First-principles data

When AuRh2S4 (Fd-3m, No. 227) is calculated with r2SCAN meta-GGA, the plasma frequency is 1.98 eV, the rms Fermi velocity is 1.83 ×10⁵ m/s and the resistivity times mean free path is 24.4 ×10⁻¹⁶ Ω m².

We ran r2SCAN meta-GGA on Sc2Ti4Si3N3 (C2/c, No. 15) and found that its plasma frequency is 3.12 eV, its rms Fermi velocity is 3.37 ×10⁵ m/s, its resistivity times mean free path is 19.9 ×10⁻¹⁶ Ω m², its lowest plasma frequency is 2.09 eV, its highest plasma frequency is 3.62 eV and its resistivity times mean free path along best axis is 16.4 ×10⁻¹⁶ Ω m².

When La2CoAl8 (P4/mmm, No. 123) is calculated with r2SCAN meta-GGA, the plasma frequency is 4.38 eV, the rms Fermi velocity is 6.90 ×10⁵ m/s, the resistivity times mean free path is 18.3 ×10⁻¹⁶ Ω m², the lowest plasma frequency is 2.63 eV, the highest plasma frequency is 5.03 eV and the resistivity times mean free path along best axis is 14.1 ×10⁻¹⁶ Ω m².

When TaNbVW (Pmmm, No. 47) is calculated with r2SCAN meta-GGA, the plasma frequency is 4.23 eV, the rms Fermi velocity is 3.99 ×10⁵ m/s, the resistivity times mean free path is 12.8 ×10⁻¹⁶ Ω m², the lowest plasma frequency is 3.96 eV, the highest plasma frequency is 4.37 eV and the resistivity times mean free path along best axis is 12.3 ×10⁻¹⁶ Ω m².

We ran r2SCAN meta-GGA on Sc4Pd2PtAg (R-3m, No. 166) and found that its plasma frequency is 4.72 eV, its rms Fermi velocity is 5.24 ×10⁵ m/s, its resistivity times mean free path is 12.4 ×10⁻¹⁶ Ω m², its lowest plasma frequency is 4.70 eV, its highest plasma frequency is 4.75 eV and its resistivity times mean free path along best axis is 12.4 ×10⁻¹⁶ Ω m².

When La12Co6In (Im-3) is calculated with r2SCAN meta-GGA, the plasma frequency is 1.71 eV, the rms Fermi velocity is 1.90 ×10⁵ m/s, the resistivity times mean free path is 35.5 ×10⁻¹⁶ Ω m² and the spin polarisation of current is 5 %.

We ran r²SCAN+rVV10 on Ba2PdSe (Cmcm) and found that its plasma frequency is 0.95 eV, its rms Fermi velocity is 3.79 ×10⁵ m/s, its resistivity times mean free path is 232 ×10⁻¹⁶ Ω m², its lowest plasma frequency is 0.34 eV, its highest plasma frequency is 1.40 eV and its resistivity times mean free path along best axis is 129 ×10⁻¹⁶ Ω m².

When Ni3Se4 (P-1) is calculated with r2SCAN meta-GGA, the plasma frequency is 2.26 eV, the rms Fermi velocity is 3.03 ×10⁵ m/s, the resistivity times mean free path is 32.4 ×10⁻¹⁶ Ω m², the lowest plasma frequency is 1.29 eV, the highest plasma frequency is 3.05 eV and the resistivity times mean free path along best axis is 19.8 ×10⁻¹⁶ Ω m².